First-principles data

crystal  symmetry  case  functional  remark  result
ordered Ga0.6Al0.4As  I-4m2  [100] axis strained uniaxially by +3%  r2SCAN meta-GGA  -  orientationally averaged effective hole mass (harmonic average) 0.175 m₀; energy relative to the unstrained structure 7.232 meV atom⁻¹; uniaxial stress (+ tensile, − compressive) 3.385 GPa
Cs2InBiBr6 (cesium indium bismuth bromide)  Fm-3m  -  r2SCAN meta-GGA  -  orientationally averaged effective hole mass (harmonic average) 0.079 m₀
Al5Bi3Se3 (aluminum bismuth selenide)  Pmm2  -  r2SCAN meta-GGA  -  orientationally averaged effective hole mass (harmonic average) 0.129 m₀
CaOsO4  I41/a  -  r2SCAN meta-GGA  -  orientationally averaged effective hole mass (harmonic average) 5.012 m₀; maximum local spin moment 0.809 Bohr magnetons
Ge3SSeSn3Te4  Cm  -  r2SCAN meta-GGA  -  orientationally averaged effective hole mass (harmonic average) 0.176 m₀; Voigt–Reuss–Hill shear modulus 19.21 GPa; VRH Young's modulus 47.32 GPa; isotropic Poisson ratio (VRH) 0.232; longitudinal sound velocity v_l (polycrystalline) 3.098 km s⁻¹; speed of sound (shear waves, polycrystal) 1.831 km s⁻¹
LiSr2AuO4 (lithium strontium gold oxide)  P4/mmm  biaxial ε_∥ = -2%, (001) plane  r2SCAN meta-GGA  -  orientationally averaged effective hole mass (harmonic average) 1.307 m₀; energy relative to the unstrained structure 11.10 meV atom⁻¹; mean in-plane stress (negative in compression) -6.291 GPa
In3GaP3Sb  Pmm2  -  r2SCAN meta-GGA  doubtful: the gap is so narrow that the bands may be inverted  orientationally averaged effective hole mass (harmonic average) 0.345 m₀
Ba4PbBr10  I4/m  -  r2SCAN meta-GGA  doubtful  orientationally averaged effective hole mass (harmonic average) 1.050 m₀
F2O6P2Se  P-3  -  rVV10  -  orientationally averaged effective hole mass (harmonic average) 4.554 m₀; Voigt–Reuss–Hill shear modulus 22.89 GPa; VRH Young's modulus 54.31 GPa; elastic tensor component C11 87.62 GPa; elastic tensor component C12 9.57 GPa
GaIn2N3 (gallium indium nitride)  Imm2  -  TASK  -  orientationally averaged effective hole mass (harmonic average) 0.227 m₀; median energy of optical transitions 6.591 eV
C11H17NS3  P1  -  r2SCAN+D3(BJ)  doubtful  orientationally averaged effective hole mass (harmonic average) 4.432 m₀
MgPtO3  R3c  -  TASK  -  orientationally averaged effective hole mass (harmonic average) 1.656 m₀
monoclinic benzene (C6H6)  P2_1/c  at p = 0.5 GPa  DFT-LDA  doubtful  orientationally averaged effective hole mass (harmonic average) 2.051 m₀
KrF3  P21/c  -  HISS+SOC  doubtful  orientationally averaged effective hole mass (harmonic average) 8.049 m₀
SiP2O6F2  P-3  -0.75% biaxial strain in the (0001) plane  r2SCAN+D3(BJ)  doubtful  orientationally averaged effective hole mass (harmonic average) 2.697 m₀
Ca2MoO5 (calcium molybdenum oxide)  I4mm  -  r2SCAN meta-GGA  doubtful  orientationally averaged effective hole mass (harmonic average) 2.443 m₀
Fr2BaCl4  I4/mmm  -  rMS-RPBEl  doubtful  orientationally averaged effective hole mass (harmonic average) 5.155 m₀
BaCuAuF6  C2  -  r2SCAN meta-GGA  -  orientationally averaged effective hole mass (harmonic average) 1.938 m₀; maximum local spin moment 0.673 Bohr magnetons
Al3As3Ga2Sb2  Imm2  -  DFT-LDA  -  orientationally averaged effective hole mass (harmonic average) 0.125 m₀
intermetallic LiHfIrSn  F-43m  -  BLYP  -  orientationally averaged effective hole mass (harmonic average) 0.641 m₀; Voigt–Reuss–Hill shear modulus 61.67 GPa; VRH Young's modulus 160.6 GPa; elastic tensor component C11 184.7 GPa; elastic tensor component C12 110.6 GPa
NaGaSi (sodium gallium silicide)  P6_3/mmc  -  DFT-LDA  doubtful: the gap is so narrow that the bands may be inverted  orientationally averaged effective hole mass (harmonic average) 0.166 m₀
LiIn3P2Se2  P-4m2  -  r2SCAN meta-GGA  -  orientationally averaged effective hole mass (harmonic average) 0.318 m₀
Al7As6P2Sb  Pm  -  HSE06 hybrid DFT  doubtful  orientationally averaged effective hole mass (harmonic average) 0.569 m₀
MoO6SrTe  P312  in the SrMnTeO6 lattice  MS-PBEl  -  orientationally averaged effective hole mass (harmonic average) 2.678 m₀
CaCu2Se3SiTe  Amm2  Cm ordering, 41% unlike pairs  DFT (PBEsol)  -  orientationally averaged effective hole mass (harmonic average) 0.434 m₀; energy measured from that of the Cm ordering with an unlike-pair fraction of 54% 12.44 meV atom⁻¹
Mg2SnS4 (magnesium tin sulfide)  Fd-3m  -  mTASK  -  orientationally averaged effective hole mass (harmonic average) 0.527 m₀
CsRb3Fe2O4 (cesium rubidium iron oxide)  Amm2  -  HSE06 hybrid DFT  doubtful  orientationally averaged effective hole mass (harmonic average) 6.617 m₀
CuAlTe2 (copper aluminum telluride)  P4_2/m  -  PBEsol+D3  -  orientationally averaged effective hole mass (harmonic average) 0.729 m₀
CO  Pnma  at p = 2 GPa  mBJ  doubtful  orientationally averaged effective hole mass (harmonic average) 5.573 m₀
BaSrPtO3  C2/m  -  r2SCAN+rVV10  -  orientationally averaged effective hole mass (harmonic average) 1.636 m₀
ordered InP0.5As0.5  R-3m  -  r2SCAN meta-GGA  -  orientationally averaged effective hole mass (harmonic average) 0.104 m₀; Voigt–Reuss–Hill shear modulus 30.90 GPa; VRH Young's modulus 78.36 GPa; elastic tensor component C11 99.12 GPa; elastic tensor component C12 35.40 GPa
SrMoO4 (strontium molybdenum oxide)  I4_1/amd  -  r2SCAN-L  doubtful  orientationally averaged effective hole mass (harmonic average) 8.833 m₀